{"formula": "O10Pb2Se3V", "sg": "P21/c, No. 14", "xc": "r²SCAN+U", "valence-band hole effective mass at an angle of 6° to a [mₑ]": 3.5, "m*h,b [mₑ]": 10, "effective mass of holes at 6° to the ab-plane normal [mₑ]": 20}
{"formula": "AlMn", "sg": "Pm-3m, No. 221", "case": "+1.5% uniaxial strain parallel to [111]", "xc": "CHGNet 0.3.0 (machine-learned potential)", "volume per atom [Å³ per atom]": 13.0}
{"formula": "Ag2GeS3", "sg": "Imm2", "xc": "DFT-r2SCAN", "elastic stiffness constant C44 [GPa]": 20.2, "elastic stiffness constant C55 [GPa]": 21.8, "elastic stiffness constant C66 [GPa]": 2.9}
{"formula": "Pd(001)/Mo-terminated CuAl2-structured Mo2B(001)", "xc": "r²SCAN+rVV10", "interfacial cleavage energy [J/m^2]": 5.44, "W_adh (upper limit 2 × metal surface energy) [J/m^2]": 4.20, "wetting angle [degrees]": 0, "metal–substrate distance [Å]": 2.16}
{"formula": "FNa5O16Si4Tb4", "sg": "I-4, No. 82", "xc": "DFT-r2SCAN", "mh (∥ ab) [mₑ]": 19, "mh* (∥ c) [mₑ]": 4.7}
{"formula": "Ho5Mg24", "sg": "I-43m", "case": "(100) surface, ending in Ho over 2 Mg", "xc": "DFT-r2SCAN", "vacuum work function [eV]": 3.26}
{"formula": "AlGa2Mn5", "sg": "I4/mmm, No. 139", "xc": "rVV10", "remark": "not the ground state", "single-crystal elastic constant C13 [GPa]": 136.3, "single-crystal elastic constant C33 [GPa]": 175.3, "single-crystal elastic constant C44 [GPa]": 118.1, "largest local spin magnetic moment μ_spin [Bohr magnetons]": 2.212, "MAE (positive for easy axis) [meV per atom]": 0.173, "uniaxial magnetocrystalline anisotropy constant Ku (positive for easy axis) [MJ/m³]": 2.161}
{"formula": "Ag3GeP7", "sg": "P21/m, No. 11", "case": "temp. 600 K", "xc": "DFT-r2SCAN", "cubic anharmonicity of the forces at classical thermal amplitudes as a percentage of the harmonic term": 25, "4ph percentage of the scattering rate of heat-carrying modes": 17, "coherence contribution to lattice thermal conductivity in percent": 17}
{"formula": "FeV11", "sg": "Immm, No. 71", "xc": "DFT-r2SCAN", "product of resistivity and electron mean free path along the least favourable axis [×10⁻¹⁶ Ω m²]": 7.81, "transport spin polarization [%]": 21}
{"formula": "BiNbO4", "sg": "C2/c, No. 15", "xc": "SCAN", "electron effective mass [mₑ]": 1.14}
{"formula": "Rb2KNiF6", "sg": "I4/mmm", "xc": "r²SCAN+U", "m(Ni) [Bohr magnetons]": 0.89}
{"formula": "GaMnMo2N", "sg": "P4/mmm, No. 123", "xc": "DFT-r2SCAN", "interband imaginary permittivity ε″ at 0.5 eV": 51, "interband imaginary permittivity ε″ at 0.75 eV": 37, "interband imaginary permittivity ε″ at 1 eV": 31, "interband imaginary permittivity ε″ at 1.25 eV": 38, "interband imaginary permittivity ε″ at 1.5 eV": 31, "interband imaginary permittivity ε″ at 2 eV": 20}